Simulation summary

Pt5Lu3 (space group P-62m, hexagonal), partner: Ag(111) | a learned potential, on a structure that it relaxed and DFT didn't | ML force field W_adh for the interface with Ag(111) (MLFF-optimised structure, not re-optimised by DFT): 2.46 J m-2